DFT results

formula & symmetry & theory & result \\
\hline
monoclinic Co$_8$Fe$_2$Nb & C2/m & PET-OMat-S (machine-learned potential) & unit cell volume 254.1 Å³; number of formula units Z 2 \\
cubic FeH$_6$NaSr & F$\bar{4}$3m & r2SCAN & unit cell volume 390.2 Å³; number of atoms in the cell 36 \\
triclinic Co$_7$FeIr$_2$ & P$\bar{1}$ & r2SCAN & unit cell volume (10 atoms) 118.7 Å³ \\
orthorhombic MoSi$_8$TaW$_2$ & Pmmm & r2SCAN & unit cell volume (12 atoms) 163.8 Å³ \\
cubic Br$_6$GaY & Fm$\bar{3}$m & PBEsol & unit cell volume (Z = 4) 1172 Å³; volume per atom 36.61 Å³ \\
Rh6Cu3Sn2Si & Immm & PBEsol & unit cell volume (Z = 2) 328.8 Å³; volume per atom 13.70 Å³ \\
orthorhombic BaIn$_2$Pt$_5$ & Amm2 & r2SCAN & unit cell volume (Z = 4) 650.2 Å³; volume per atom 20.32 Å³ \\
monoclinic Ba$_2$GaPd$_6$Zn & C2/m & r2SCAN & unit cell volume (Z = 2) 432.8 Å³; volume per atom 21.64 Å³ \\
tetragonal AuIn$_2$Ti & P4/mmm & HSE12s+SOC & unit cell volume (Z = 1) 76.01 Å³ \\
Ba6SrMg5 & Immm & r2SCAN & unit cell volume 1068 Å³; number of atoms in the cell 24 \\
tetragonal GaMg$_2$SrZn & I4mm & PET-OMAD-S (machine-learned potential) & unit cell volume (10 atoms) 234.8 Å³ \\
orthorhombic CZr$_3$ & Immm & MACE-MPA-0 (machine-learned potential) & unit cell volume 151.8 Å³; number of atoms in the cell 8 \\
Na5BaSb3 & P4/mmm & r2SCAN+rVV10 & unit cell volume 265.2 Å³; number of formula units Z 1 \\
cubic CoSbSc & F$\bar{4}$3m & r2SCAN & unit cell volume 226.9 Å³; number of atoms in the cell 12 \\
monoclinic Cs$_2$HgP$_2$Zn & C2/m & HSE06 & unit cell volume 450.6 Å³; number of formula units Z 2; volume per atom 37.55 Å³ \\
alpha-niobium dioxide & - & r2SCAN & unit cell volume (Z = 32) 1129 Å³ \\
trigonal BaH$_2$In$_2$ & P$\bar{3}$m1 & PBEsol+D3(BJ) & unit cell volume (5 atoms) 95.02 Å³ \\
orthorhombic Au$_5$Lu$_2$Y & Amm2 & r2SCAN & unit cell volume 341.6 Å³; number of formula units Z 2 \\
rocksalt ytterbium phosphide & - & rVV10 & unit cell volume 179.4 Å³; number of atoms in the cell 8 \\
monoclinic BiCaMg$_4$Sb$_3$Sr & P2$_1$/m & r2SCAN & unit cell volume 615.6 Å³; number of formula units Z 2 \\
Si6Sn3Ge2C & P3 & PET-MAD-S 1.6 (machine-learned potential) & unit cell volume 258.9 Å³; number of atoms in the cell 12 \\
MgCdSe2 & Cm & PET-OMat-S (machine-learned potential) & unit cell volume 680.6 Å³; number of formula units Z 6 \\
hexagonal AlC$_2$SnTi$_4$ & P$\bar{6}$m2 & r2SCAN & unit cell volume 115.0 Å³; number of atoms in the cell 8; volume per atom 14.37 Å³ \\
CrFeAs & P-62m & r2SCAN & unit cell volume (Z = 3) 130.7 Å³ \\